Simulation summary

| Crystal | Space group | Method | Result |
|---|---|---|---|
| Nb4Co4Si7 | I4/mmm | r2SCAN | states at the Fermi level per eV per atom of its element (Nb 4d) 0.82; states at the Fermi level per eV per atom of its element (Co 3d) 0.73; states at the Fermi level per eV per atom of its element (Si 3p) 0.12 |
| Ca5Au6Ga4 | Cm | r2SCAN | states at the Fermi level per eV per atom of its element (Ca 3d) 0.36; states at the Fermi level per eV per atom of its element (Au 5d) 0.078; states at the Fermi level per eV per atom of its element (Ga 4s) 0.044; states at the Fermi level per eV per atom of its element (Ga 4p) 0.78 |
| La5Te6 | C2/m | r2SCAN+rVV10 | states at the Fermi level per eV per atom of its element (La 5d) 0.88; states at the Fermi level per eV per atom of its element (La 4f) 0.15; states at the Fermi level per eV per atom of its element (Te 5s) 0.002; states at the Fermi level per eV per atom of its element (Te 5p) 0.072 |
| Rh8Zn | I4/mmm | r2SCAN | states at the Fermi level per eV per atom of its element (Rh 4d) 1.32; states at the Fermi level per eV per atom of its element (Zn 3d) 0.036 |